Calculated properties

rhombohedral Cd8S6SeTe (No. 160) by DFT (r2SCAN) -> lowest q = 0 optical phonon frequency ν_opt (minus sign if imaginary) 16.98 1/cm, direction-averaged lattice contribution to the thermal conductivity at 300 K 4.743 W/m·K, lattice thermal conductivity perpendicular to the c axis at 300 K 5.171 W/m·K, lattice contribution to the c-axis thermal conductivity at 300 K 3.888 W/m·K, average lattice thermal conductivity of the isotopically pure crystal at 300 K 4.878 W/m·K
trigonal BaOsRuO6 (No. 149) by DFT (PBEsol) (remark: doubtful) -> lowest q = 0 optical phonon frequency ν_opt (minus sign if imaginary) 74.89 1/cm
orthorhombic K2VI3F (No. 71) by DFT (r2SCAN) -> lowest q = 0 optical phonon frequency ν_opt (minus sign if imaginary) 35.50 1/cm
cubic MgZrFe4 (No. 216) by PET-OMat-S (machine-learned potential) -> lowest q = 0 optical phonon frequency ν_opt (minus sign if imaginary) 177.8 1/cm
antifluorite dimagnesium stannide (No. 225) by DFT (LDA) -> lowest q = 0 optical phonon frequency ν_opt (minus sign if imaginary) 197.2 1/cm
Hg6S2SeTe3 (P3m1) by PET-OMat-S (machine-learned potential) -> lowest q = 0 optical phonon frequency ν_opt (minus sign if imaginary) 12.95 1/cm
trigonal SnGe12Si3 (No. 156) by DFT (PBEsol) -> lowest q = 0 optical phonon frequency ν_opt (minus sign if imaginary) 31.18 1/cm
trigonal Al2B2P3As (No. 156) by DFT (LDA) -> lowest q = 0 optical phonon frequency ν_opt (minus sign if imaginary) 61.71 1/cm
SrSnCl6 (Fm-3m) by DFT (PBEsol) -> lowest q = 0 optical phonon frequency ν_opt (minus sign if imaginary) -45.94 1/cm
cubic Li6NO5I (No. 216) by vdW-DF2 -> lowest q = 0 optical phonon frequency ν_opt (minus sign if imaginary) 132.4 1/cm
trigonal SrGe2S3 (No. 164) by DFT (LDA) -> lowest q = 0 optical phonon frequency ν_opt (minus sign if imaginary) -34.75 1/cm
monoclinic Pb4Se2STe (No. 8) by DFT (PBEsol) -> lowest q = 0 optical phonon frequency ν_opt (minus sign if imaginary) 34.64 1/cm
Nb3CoAl3Si2 (P-62m) by MACE-MPA-0 (machine-learned potential) -> lowest q = 0 optical phonon frequency ν_opt (minus sign if imaginary) 88.84 1/cm
orthorhombic LaYPt2 (No. 38) by optB88-vdW -> lowest q = 0 optical phonon frequency ν_opt (minus sign if imaginary) 65.25 1/cm
tetragonal oxygen (No. 136), at 1.5 gigapascals by HSE06+D3 (remark: doubtful: two programs disagree under rVV10) -> lowest q = 0 optical phonon frequency ν_opt (minus sign if imaginary) 15.56 1/cm
Heusler ScCo2Sn by HSE03 (remark: doubtful) -> lowest q = 0 optical phonon frequency ν_opt (minus sign if imaginary) 154.9 1/cm
trigonal GaBP2 (No. 156), +3% biaxial strain parallel to (0001), zero out-of-plane strain by PET-OMAD-S+D3(BJ) (machine-learned potential) -> lowest q = 0 optical phonon frequency ν_opt (minus sign if imaginary) 64.97 1/cm
Z-phase TaCrN by DFT (LDA) -> lowest q = 0 optical phonon frequency ν_opt (minus sign if imaginary) 107.9 1/cm
monoclinic dibismuth triselenide (No. 11), biaxially strained by -3% in the (100) plane by DFT (PBEsol) -> lowest q = 0 optical phonon frequency ν_opt (minus sign if imaginary) 37.37 1/cm
monoclinic mercury(I) nitrite (No. 14) by PET-MAD-S 1.6+D3(BJ) (machine-learned potential) -> lowest q = 0 optical phonon frequency ν_opt (minus sign if imaginary) 31.85 1/cm
ilmenite-type cadmium metastannate by DFT (LDA) -> lowest q = 0 optical phonon frequency ν_opt (minus sign if imaginary) 114.2 1/cm
hexagonal magnesium boronitride (No. 176) by PET-OMat-S (machine-learned potential) -> lowest q = 0 optical phonon frequency ν_opt (minus sign if imaginary) 215.2 1/cm, direction-averaged lattice contribution to the thermal conductivity at 300 K 10.62 W/m·K, lattice thermal conductivity perpendicular to the c axis at 300 K 10.95 W/m·K, lattice contribution to the c-axis thermal conductivity at 300 K 9.966 W/m·K, average lattice thermal conductivity of the isotopically pure crystal at 300 K 10.92 W/m·K
orthorhombic MoNi3 (No. 47) by DFT (PBEsol) -> lowest q = 0 optical phonon frequency ν_opt (minus sign if imaginary) 113.7 1/cm, 300 K electron mean free path 5.123 nm
tetragonal HfZrZnIn (No. 139), at 15 gigapascals by PET-MAD-S 1.6 (machine-learned potential) -> lowest q = 0 optical phonon frequency ν_opt (minus sign if imaginary) 104.7 1/cm
trigonal NbTi5C6 (No. 164), +3% strain applied along the [0001] axis by DFT (r2SCAN) -> lowest q = 0 optical phonon frequency ν_opt (minus sign if imaginary) 101.5 1/cm
cubic YGaF6 (No. 225), biaxially strained by +2% in the (001) plane by DFT (r2SCAN) -> lowest q = 0 optical phonon frequency ν_opt (minus sign if imaginary) 47.12 1/cm, relative permittivity εr (electronic contribution, averaged over directions) 1.958, zero-frequency electronic refractive index (directional average) 1.399, refractive index difference ne − no -0.003
tetragonal LaAgSi (No. 119) by DFT (PBEsol) -> lowest q = 0 optical phonon frequency ν_opt (minus sign if imaginary) 74.56 1/cm, phonon resistivity ρph perpendicular to c at T = 300 K 82.04 μΩ·cm, c-axis resistivity due to electron-phonon scattering at 300 K 197.0 μΩ·cm, electron-phonon mass enhancement parameter λ 0.762, 300 K electron mean free path 2.418 nm
rhombohedral Pb2Te3 (No. 166) by r²SCAN+rVV10 -> lowest q = 0 optical phonon frequency ν_opt (minus sign if imaginary) 39.21 1/cm
orthorhombic MoNi5 (No. 65), at 8 gigapascals by hybrid DFT (HSE06) -> lowest q = 0 optical phonon frequency ν_opt (minus sign if imaginary) 173.6 1/cm
arsenopyrite-type FeSbS by DFT (PBEsol) -> lowest q = 0 optical phonon frequency ν_opt (minus sign if imaginary) 106.0 1/cm, direction-averaged lattice contribution to the thermal conductivity at 300 K 18.32 W/m·K, average lattice thermal conductivity of the isotopically pure crystal at 300 K 18.59 W/m·K
trigonal InGaSeTe (No. 156) by MACE-MPA-0+D3(BJ) (machine-learned potential) -> lowest q = 0 optical phonon frequency ν_opt (minus sign if imaginary) 16.30 1/cm
hexagonal RbZnBi (No. 187) by PET-OMat-S (machine-learned potential) -> lowest q = 0 optical phonon frequency ν_opt (minus sign if imaginary) 39.34 1/cm